First-principles data

r2SCAN meta-GGA gives Fe5GeB2 (I4/mcm) a μ_0M (r2SCAN) of 1.65 T, a μ0H_a (r2SCAN, self-consistent) of -0.8 T, an upper bound on (BH)_max from self-consistent r2SCAN of 0 kJ/m³ and a magnetic hardness parameter κ (self-consistent r2SCAN) of 0.00.
r2SCAN meta-GGA predicts that CaCrAs2 (R-3m) has a ρλ product along the least favorable axis of 127 ×10⁻¹⁶ Ω m².
HSE06 hybrid DFT gives Ba2Bi3TaO12 (P-31m) a calculated band-gap energy (incl. SOC) of 2.90 eV.
r2SCAN+rVV10 predicts that the (100) surface of K2HgSnTe4 (I-42m) has a surface energy of 0.31 J m-2.
r2SCAN+rVV10 predicts that monoclinic BiVO4(010)/monoclinic TiS3(001) has an interface separation energy of 0.31 J m-2, a smallest cross-interface atomic separation of 2.93 angstrom and a potential step due to the interface dipole of 0.23 eV.
r2SCAN+rVV10 gives the 2D heterostructure ZrNI/MoSe2 an interface binding energy of 15.91 meV Å⁻², an interface spacing of 3.673 angstrom and an interface dipole barrier of -0.076 eV.
r2SCAN+rVV10 predicts that Ag2MgGeTe4 (I-42m) has an rms displacement of Ag along c at 298 K of 0.195 angstrom, an rms displacement of Ag perpendicular to c at 298 K of 0.195 angstrom, an rms displacement of Mg along c at 298 K of 0.172 angstrom, an rms displacement of Mg perpendicular to c at 298 K of 0.148 angstrom, an rms displacement of Ge along c at 298 K of 0.119 angstrom and an rms displacement of Ge perpendicular to c at 298 K of 0.123 angstrom.
r2SCAN meta-GGA gives PdVS2 (R-3m) a reflectivity at 450 nm of 38 %, a reflectivity at 550 nm of 45 %, a reflectivity at 633 nm of 49 % and a reflectivity at 650 nm of 49 %.
r2SCAN meta-GGA gives CuV2Se2S2 (F-43m) an elastic tensor component C11 of 131 GPa, an elastic tensor component C12 of 70.4 GPa and an elastic tensor component C44 of 43.7 GPa.
r2SCAN with HSE06 band edges gives a Ge antisite on the Ga site in BaGa2Ge2O8 (P2_1/c) (crystallographic site 4e at (0.07, 0.69, 0.06), synthesis conditions most favoring the defect) a charge-state +1 formation energy (E_F at the VB maximum) of -3.41 eV and a charge-state -1 formation energy (E_F at the VB maximum) of 5.71 eV.
r2SCAN+rVV10 predicts that Na2Pb3HfSe6 (C2/m) has a closest Hf–Se contact distance of 2.69 angstrom, a closest Na–Se contact distance of 2.95 angstrom and a closest Pb–Se contact distance of 2.95 angstrom.
r2SCAN+SOC gives Hf5TiS6 (P-62m) (+2% biaxial strain in the (0001) plane, other dimensions held) a near-Fermi-level density of states (DOS, window half-width ≈ 0.4 eV) of 0.139 states/eV per atom, a strain energy per atom of 13.95 meV atom⁻¹ and a mean in-plane stress (negative in compression) of 6.396 GPa.
HSE06+D3(BJ) predicts that AlGa3TeSe2S (Pm) has a calculated energy gap of 1.40 eV.
DFT-LDA predicts that the (001) TaAuAl surface (P4/nmm) (8.7 Å thick film) (remark: doubtful: it includes the strain energy of another functional's geometry) has a surface energy of 1.31 J m-2.
HSE06 hybrid DFT predicts that a C substitutional on O in zircon-type ZrSiO4 (1 of 24 replaced) has a substitutional energy of 8.85 eV.
r2SCAN with spin–orbit coupling predicts that electrons in stannite Cu2HgSnSe4 (I-42m) (remark: The undoped crystal's own electrons and holes change the coefficient by 10 μV/K or more up to 10¹⁸ per cm³ at 300 K, up to 10¹⁹ at 600 K and up to 10²⁰ at 900 K, and the second set's often at heavier doping and lower temperature too. Those values hang on the gap, and on giving electrons and holes the same relaxation time. r2SCAN can close a real gap) has a maximum S²σ/τ at 300 K of 3.6 ×10¹⁰ W/(m K² s), a maximum S²σ/τ at 600 K of 12 ×10¹⁰ W/(m K² s) and a maximum S²σ/τ at 900 K of 22 ×10¹⁰ W/(m K² s).
vdW-DF2 predicts that InTi4NiSe8 (F-43m) has a near-Fermi-level density of states (DOS, window half-width ≈ 0.4 eV) of 0.727 states/eV per atom, a near-E_F spin polarization of 59.99 % and a largest local spin magnetic moment μ_spin of 0.672 Bohr magnetons.
r2SCAN meta-GGA gives KGdP4O12 (C2/c) a calculated lowest direct bandgap of 5.10 eV.
r2SCAN with spin–orbit coupling predicts that positive charge carriers (holes) in Ba2GeS4 (Pnma) has a Seebeck coefficient α for a doping density of 1e+18/cm³ at 600 K of 700 μV K⁻¹, a Seebeck coefficient α for a doping density of 1e+19/cm³ at 600 K of 502 μV K⁻¹, a Seebeck coefficient α for a doping density of 1e+20/cm³ at 600 K of 309 μV K⁻¹ and a Seebeck coefficient α for a doping density of 1e+21/cm³ at 600 K of 136 μV K⁻¹.
r2SCAN meta-GGA predicts that Mo substituting for Ta in TaSi2 (P3212) (1 in 9) has a substitutional energy of 0.18 eV.
r2SCAN meta-GGA predicts that Mn4GaAlC2 (P-6m2) has a magnetic moment per atom of 0.00 μB/atom.
r2SCAN meta-GGA predicts that LaRuGeSi2 (I4mm) has a volume per atom of 18.7 Å3/atom.
r2SCAN meta-GGA predicts that IrPdZn4 (C2/m) has an electronic density of states N(E_F) with SO coupling of 0.32 per eV per atom.
r2SCAN meta-GGA gives SrClBr (P4/nmm) a frequency of the lowest Γ-point optical mode (negative values denote imaginary frequencies) of 49.16 cm-1, an isotropic average of the lattice thermal conductivity tensor at 300 K of 1.529 W/m·K, a basal-plane (⊥ c) lattice thermal conductivity at T = 300 K of 1.598 W/m·K, a lattice thermal conductivity parallel to c (300 K) of 1.391 W/m·K and a lattice thermal conductivity (κ_xx + κ_yy + κ_zz)/3 at 300 K with one isotope per element of 1.532 W/m·K.